Computed values

With PBEsol, we obtain for rutile MgF2 (P42/mnm) (remark: doubtful) a cell volume V of 65.84 Å³ and a number of atoms in the cell of 6.
With LDA, we obtain for elemental silicon (Ia3̄) a unit cell volume of 284.5 Å³ and a number of atoms in the cell of 16.
Calculations on Al₈GaSi (P1) with GAM yield a cell volume (10 atoms) of 149.0 Å³.
With r2SCAN+U, we obtain for TlPbPuBr₆ (P3̄1c) a conventional cell volume of 713.2 Å³ and a number of atoms in the cell of 18.
Calculations on Ag₂Nb₄O₁₁ (R3c) with r2SCAN yield a unit cell volume (hexagonal axes, 102 atoms) of 1243 Å³ and a volume per atom of 12.19 Å³.
Calculations on Pt₅Al₃ (Pbam) with r2SCAN yield a cell volume of 232.5 Å³ and a number of formula units Z of 2.
With PET-MAD-S 1.6 (machine-learned potential), we obtain for TiRuRhIn (F-43m) a unit-cell volume (16 atoms) of 245.6 Å³.
Calculations on CaMgCuO₃ (Imm2) with PBEsol yield a unit-cell volume of 133.3 Å³ and a number of atoms in the cell of 12.
With EAM (force field), we obtain for Fe₃Pt₅Co₂ (P2/m) a conventional cell volume (10 atoms) of 128.5 Å³ and a volume per atom of 12.85 Å³.
Calculations on TmTe5 (Cmcm) with rev-vdW-DF2 yield a cell volume (24 atoms) of 833.8 Å³.
With r2SCAN-L, we obtain for CZGeSe (I4̄) a volume of the conventional unit cell of 353.1 Å³ and a number of formula units Z of 2.
Calculations on Sr2SiO3(CO3) (P21) with r2SCAN yield a cell volume V (Z = 2) of 278.0 Å³ and a volume per atom of 13.90 Å³.
Calculations on LiMg₂Zn (Fm3̄m) with r2SCAN yield a unit cell volume (16 atoms) of 285.1 Å³.
Calculations on cesium strontium chloride (P4/mbm) with r2SCAN+rVV10 yield a cell volume V of 346.2 Å³ and a number of atoms in the cell of 10.
Calculations on SiC₃ (P4̄m2) with PBEsol yield a volume of the unit cell of 31.79 Å³ and a number of atoms in the cell of 4.
Calculations on ScHf2Cu3 (P4/mmm) with HISS yield a unit cell volume (6 atoms) of 103.7 Å³.